[r2SCAN meta-GGA] LaSc(BO3)2 (R-3): E_hull = 16 meV per atom, crystal binding energy relative to isolated atoms = 7.03 eV per atom, crystal density = 4.24 g/cm³
[r2SCAN meta-GGA] ThV₂O₇·2H₂O (No. 2): E_hull = 0.0 meV per atom, crystal binding energy relative to isolated atoms = 5.44 eV per atom, crystal density = 4.22 g/cm³, spin-orbit-corrected formation energy per atom = -2.305 eV per atom
[r2SCAN+rVV10] Cs₂Pr₂PaSe₆ (No. 12) (remark: 4f levels left out): E_hull = 13 meV per atom, crystal density = 5.11 g/cm³, net moment of the non-4f electrons = 1 μB per formula unit, spin-orbit-corrected formation energy per atom = -1.904 eV per atom
[r2SCAN+U] Fe3O2(PO4)2 (P21/c): E_hull = 59 meV per atom, crystal density = 3.76 g/cm³
[r2SCAN meta-GGA] BaSbF₇ (No. 2): E_hull = 0.0 meV per atom, crystal binding energy relative to isolated atoms = 4.33 eV per atom, crystal density = 4.88 g/cm³, spin-orbit-corrected formation energy per atom = -3.132 eV per atom
[r2SCAN+rVV10] CsH₂F (No. 59): E_hull = 35 meV per atom, crystal binding energy relative to isolated atoms = 3.01 eV per atom, crystal density = 3.52 g/cm³
[r2SCAN+rVV10] C₁₆H₁₂F₃NO₄ (No. 2): E_hull = 245 meV per atom, crystal binding energy relative to isolated atoms = 5.17 eV per atom, crystal density = 1.68 g/cm³
[r2SCAN+rVV10] Cs₂PdCl₂F₂ (No. 65): E_hull = 2 meV per atom, crystal binding energy relative to isolated atoms = 3.54 eV per atom, crystal density = 4.21 g/cm³
[r2SCAN meta-GGA] LiSr₂BiO (No. 123): E_hull = 70 meV per atom, crystal binding energy relative to isolated atoms = 3.78 eV per atom, crystal density = 5.63 g/cm³, spin-orbit-corrected formation energy per atom = -1.710 eV per atom
[r2SCAN+rVV10] C₉H₁₀N₂O₄ (No. 2): E_hull = 300 meV per atom, crystal binding energy relative to isolated atoms = 4.83 eV per atom, crystal density = 1.62 g/cm³
[r2SCAN+U] In₅Np₂Cl₁₂ (No. 12): E_hull = 54 meV per atom, crystal density = 4.41 g/cm³
[r2SCAN+rVV10] Cs₃K₂P₄ (No. 12): E_hull = 13 meV per atom, crystal binding energy relative to isolated atoms = 2.59 eV per atom, crystal density = 3.36 g/cm³
[r2SCAN+rVV10] C₉H₁₂Br₂CuN₄O₃ (No. 2): E_hull = 213 meV per atom, crystal binding energy relative to isolated atoms = 4.58 eV per atom, crystal density = 2.32 g/cm³
[r2SCAN+rVV10] TlInP₂Se₆ (No. 2): E_hull = 0.0 meV per atom, crystal binding energy relative to isolated atoms = 3.20 eV per atom, crystal density = 5.33 g/cm³, spin-orbit-corrected formation energy per atom = -0.354 eV per atom
[r2SCAN+rVV10] K₃PaSn₂S₆ (No. 12): E_hull = 0.0 meV per atom, crystal binding energy relative to isolated atoms = 4.26 eV per atom, crystal density = 4.03 g/cm³, spin-orbit-corrected formation energy per atom = -1.345 eV per atom
[r2SCAN+U+rVV10] NiGa₂Cl₈ (No. 15): E_hull = 0.0 meV per atom, crystal density = 2.97 g/cm³